Simulation summary

Task: estimate the r2SCAN+rVV10 result for Ba3La3ScTe8 in R-3m.
Answer: energy above the ground-state hull 64 meV/atom, E_coh 4.75 eV/atom, N(EF) 0.39 per eV per atom, bare Sommerfeld coefficient 13.7 mJ/(mol K²), ρ 5.37 g/cm³ and SOC-corrected formation energy -1.837 eV/atom

Task: estimate the DFT (r2SCAN) result for Sc6MgFe2 in Immm.
Answer: energy above the ground-state hull 73 meV/atom, E_coh 3.90 eV/atom, N(EF) 1.07 per eV per atom, bare Sommerfeld coefficient 22.68 mJ/(mol K²) and ρ 3.51 g/cm³

Q: What does DFT (r2SCAN) give for Sc4Ir7Si6 in Im-3m?
A: The S_vib(50 K) is 37 J/(mol K), the S_vib(100 K) is 141 J/(mol K), the S_vib(200 K) is 337 J/(mol K), the S_vib(298 K) is 479 J/(mol K), the S_vib(600 K) is 760 J/(mol K) and the S_vib(1000 K) is 972 J/(mol K).

Task: estimate the PBEsol+DMFT result for a (11-20) film of VGaO2 (about 8 Å thick (on the ordered crystal's own axes)).
Answer: coefficient of the T-linear term in the electronic heat capacity 3.744 mJ/(mol K²)